First-principles data

Calculations on triclinic Al₃Mn₂ (space group P-1, #2) with r2SCAN meta-GGA yield an elastic constant (C44) of 54.0 GPa, an elastic constant (C55) of 82.8 GPa, an elastic constant (C66) of 79.9 GPa, an elastic constant (C14) of 0.6 GPa, an elastic constant (C15) of 8.6 GPa and an elastic constant (C16) of -12.2 GPa.
With r2SCAN meta-GGA, we obtain for orthorhombic Al₂Pd₂Rh (space group Cmmm, #65) a unscreened plasma energy of free electrons of 5.40 eV, a least unscreened plasma energy over polarisations of 4.86 eV, a lowest plasmon of 15.93 eV, a plasmonic quality −ε1/ε2 at 633 nm of 0.31, a sunlight absorbed by an opaque piece of 40 % and a daylight through a 10 nm film of 33 %.